Calculations on Ti3Ni4 (R-3) with DFT (PBE) yield a total magnetic moment of 0.00 μB/formula unit.
With DFT (PBEsol), we obtain for CsF6MnNa (F-43m, no. 216) (remark: another spin order may be lower) a total spin moment of 3.00 μB/formula unit.